r2SCAN+rVV10 predicts that DyI3 (space group C2/m) has a cell volume V (16 atoms) of 677.0 Å³ and a volume per atom of 42.31 Å³.
MACE-MPA-0+D3(BJ) (machine-learned potential) predicts that zinc-blende AlAs has a unit cell volume (8 atoms) of 182.1 Å³.
r2SCAN gives Co$_{5}$AlNb$_{2}$ (space group C222, orthorhombic) a unit cell volume (16 atoms) of 202.6 Å³.
PET-OMat-S (machine-learned potential) predicts that Al$_{3}$NiCoIrZr$_{3}$ (space group P-6, hexagonal) has a cell volume V of 147.4 Å³, a number of atoms in the cell of 9 and a volume per atom of 16.38 Å³.
r2SCAN gives Ga$_{2}$ZnRh$_{4}$Cr (space group P4/mmm, tetragonal) a volume of the unit cell of 107.6 Å³ and a number of formula units Z of 1.
GFN1-xTB (tight binding) predicts that Ga$_{6}$P$_{2}$NAs$_{3}$ (space group P31m, trigonal) has a unit-cell volume of 255.6 Å³ and a number of atoms in the cell of 12.
PBEsol gives SnZr$_{2}$Pb$_{3}$O$_{9}$ (space group Cm, monoclinic) a conventional cell volume (30 atoms) of 428.0 Å³.
r2SCAN gives rock-salt ThP a unit-cell volume of 202.0 Å³ and a number of atoms in the cell of 8.
r2SCAN predicts that ZrF4 (space group P21/c) has a unit cell volume (20 atoms) of 240.1 Å³.
MACE-MPA-0 (machine-learned potential) predicts that NbSiC2 (space group P3m1) has a cell volume (8 atoms) of 98.50 Å³.
optPBE-vdW gives Zr$_{3}$NbSe$_{6}$Te$_{2}$ (space group P3m1, trigonal) a unit-cell volume of 325.8 Å³ and a number of atoms in the cell of 12.
r2SCAN+rVV10 predicts that TaCu$_{2}$RbSe$_{4}$ (space group Ama2, orthorhombic) has a conventional cell volume of 831.7 Å³ and a number of atoms in the cell of 32.
rev-vdW-DF2 gives Al$_{3}$B$_{3}$N$_{5}$Sb (space group Amm2, orthorhombic) a volume of the unit cell of 302.1 Å³ and a number of atoms in the cell of 24.
MACE-MPA-0 (machine-learned potential) gives GaAgAu$_{2}$ (space group R-3m, rhombohedral) a cell volume V (hexagonal axes, Z = 3) of 215.8 Å³.
optB88-vdW gives PtSnS$_{2}$Se$_{2}$ (space group P2/m, monoclinic) a cell volume V of 139.5 Å³ and a number of formula units Z of 1.
r2SCAN predicts that La3Bi2Te (space group Immm) has a unit cell volume of 432.6 Å³ and a number of atoms in the cell of 12.
PBEsol gives GaTi$_{2}$C MAX phase (space group P6$_{3}$/mmc, hexagonal) a unit-cell volume of 107.0 Å³, a number of formula units Z of 2 and a volume per atom of 13.38 Å³.
r2SCAN gives Co$_{2}$Mo$_{2}$TiSi$_{3}$ (space group Cmcm, orthorhombic) a cell volume V (Z = 4) of 415.4 Å³ and a volume per atom of 12.98 Å³.
r2SCAN predicts that Au$_{5}$Cu$_{3}$Pt$_{6}$PdRu$_{6}$ (space group Cm, monoclinic) has a conventional cell volume (42 atoms) of 622.4 Å³.
r2SCAN+rVV10 gives CuTlS (space group Pnma, orthorhombic) a unit-cell volume of 250.6 Å³, a number of atoms in the cell of 12 and a volume per atom of 20.88 Å³.
PBEsol predicts that Nb$_{2}$MgB$_{6}$ (space group P6/mmm, hexagonal) has a conventional cell volume of 81.45 Å³ and a number of atoms in the cell of 9.
r2SCAN gives AlAg$_{2}$ (space group Pmmn, orthorhombic) a conventional cell volume of 100.0 Å³ and a number of atoms in the cell of 6.
PBE+D3(BJ) gives ReSSe (space group R3m, rhombohedral) a cell volume (hexagonal axes) of 161.1 Å³, a number of atoms in the cell of 9 and a volume per atom of 17.91 Å³.
PBEsol predicts that CrIrLu$_{2}$O$_{8}$ (space group Cmmm, orthorhombic) has a unit cell volume of 285.6 Å³ and a number of atoms in the cell of 24.
optB88-vdW predicts that Bi$_{2}$S$_{2}$Se (space group P2/m, monoclinic) has a unit-cell volume (10 atoms) of 275.7 Å³.
PBEsol gives HfCoNiSi2 (space group I-4m2) a cell volume of 131.9 Å³ and a number of atoms in the cell of 10.
r2SCAN+rVV10 gives IrBa$_{2}$O$_{5}$ (space group P4/mmm, tetragonal) a unit cell volume of 133.5 Å³ and a number of formula units Z of 1.
optB86b-vdW gives CuLa$_{3}$GeSe$_{7}$ (space group P6$_{3}$, hexagonal) a volume of the conventional unit cell of 609.4 Å³, a number of atoms in the cell of 24 and a volume per atom of 25.39 Å³.
r2SCAN gives Li4Ag4In (space group P-3m1) a cell volume V (Z = 1) of 146.9 Å³.
SevenNet-l3i5 (machine-learned potential) gives Cd4SSeTe2 (space group Amm2) a cell volume of 511.3 Å³ and a number of formula units Z of 2.
PBEsol predicts that Ru7PtNi2 (space group P3m1) has a unit cell volume of 130.3 Å³ and a number of formula units Z of 1.
r2SCAN predicts that AlMn$_{5}$Ti$_{3}$ (space group C2/m, monoclinic) has a unit cell volume of 518.0 Å³ and a number of atoms in the cell of 36.